Calculated properties

- MoPt2 in Cmcm: DFT (r2SCAN) conventional cell volume (Z = 4) 181.4 Å³
- tetragonal Fe₈H in I-4m2: DFT (r2SCAN) unit cell volume (Z = 2) 192.4 Å³
- cubic Cs₃TaPo₄ in I-43m: MS0 volume of the conventional unit cell 834.5 Å³, number of atoms in the cell 16
- cubic LiCd in Pm-3m: DFT-PBEsol unit-cell volume 34.46 Å³, number of atoms in the cell 2, volume per atom 17.23 Å³
- kyawthuite (bismuth antimonate): DFT (r2SCAN) volume of the unit cell 315.4 Å³, number of atoms in the cell 24
- cubic GeSiO₄ in F-43m: PBE+U unit cell volume 461.8 Å³, number of formula units Z 4
- Nb3Si in Pmmn: PET-MAD-S 1.6 (machine-learned potential) cell volume 135.9 Å³, number of atoms in the cell 8
- monoclinic AlSc₆InN₈ in C2/m: DFT (r2SCAN) volume of the unit cell 360.6 Å³, number of atoms in the cell 32
- monoclinic Ag₂ZnGeSe₂S₂ in C2: hybrid DFT (HSE06) cell volume (Z = 2) 373.6 Å³
- monoclinic thorium selenite in C2/c: DFT (r2SCAN) volume of the unit cell (36 atoms) 582.8 Å³, volume per atom 16.19 Å³
- tetragonal ReCoNi₁₂Zn₂ in P4/mmm: DFT (r2SCAN) unit-cell volume (Z = 1) 175.7 Å³, volume per atom 10.98 Å³
- hexagonal ScAuNiGa in P6₃mc: DFT-PBEsol unit cell volume (8 atoms) 127.5 Å³, volume per atom 15.94 Å³
- orthorhombic CsLa₂CuSe₃S in Cmcm: r2SCAN+rVV10 cell volume 931.8 Å³, number of atoms in the cell 32
- monoclinic KTlAgCl₃ in P2₁/m: r2SCAN+rVV10 unit cell volume (Z = 2) 356.8 Å³
- triclinic Hf₈Al₃GaS₂ in P1: DFT (r2SCAN) volume of the unit cell (14 atoms) 265.8 Å³
- VSi in P213: r2SCAN+rVV10 cell volume 104.0 Å³, number of atoms in the cell 8, volume per atom 13.00 Å³
- zinc-blende GeSi: DFT (r2SCAN) volume of the unit cell 170.7 Å³, number of formula units Z 4, volume per atom 21.34 Å³
- W2MoReS8 in Imm2: optB88-vdW conventional cell volume 442.4 Å³, number of formula units Z 2
- tetragonal Mg₄Bi₂O in I4/mmm: mBEEF cell volume V (Z = 2) 281.0 Å³, volume per atom 20.07 Å³
- tetragonal ScPt₈ in I4/mmm: DFT (r2SCAN) unit cell volume (Z = 2) 278.6 Å³, volume per atom 15.48 Å³
- monoclinic Rb₂VCl₄F₂ in C2/m: r2SCAN+rVV10 unit cell volume 436.7 Å³, number of formula units Z 2, volume per atom 24.26 Å³
- tetragonal Sr₂MnTiO₆ in P4/mmm: DFT (r2SCAN) cell volume V (10 atoms) 113.9 Å³
- rhombohedral WMo₂Ni in R-3m: r2SCAN+rVV10 cell volume (hexagonal axes) 175.3 Å³, number of atoms in the cell 12, volume per atom 14.61 Å³
- cubic TiCrIrZn in F-43m: DFT-PBEsol unit-cell volume 220.3 Å³, number of atoms in the cell 16
- TiCuGeSi in P4/nmm: DFT-PBEsol unit cell volume 111.3 Å³, number of atoms in the cell 8
- monoclinic BaCa₃Zn in P2₁/m: DFT (r2SCAN) volume of the unit cell 424.0 Å³, number of atoms in the cell 10, volume per atom 42.40 Å³
- orthorhombic Sc₂Zr₂Ti₃MnP₄ in Cmm2: DFT (r2SCAN) cell volume (48 atoms) 784.7 Å³
- Hf3Ti2W in Cmmm: r2SCAN+SOC unit cell volume (Z = 2) 233.7 Å³, volume per atom 19.48 Å³
- orthorhombic MoSSe in Pnma: DFT (LDA) volume of the conventional unit cell (Z = 4) 199.0 Å³, volume per atom 16.58 Å³
- ReMoSe4 in P-6m2: optB88-vdW unit-cell volume 127.6 Å³, number of formula units Z 1
- cubic LiHfIrGe in F-43m: DFT (r2SCAN) volume of the conventional unit cell 241.0 Å³, number of atoms in the cell 16
- Rb2SnH5F in I4mm: DFT (r2SCAN) unit cell volume (Z = 2) 315.1 Å³